r2SCAN run on SrLaMgOsO6 (R3) finished: formation enthalpy = -2.70 eV per atom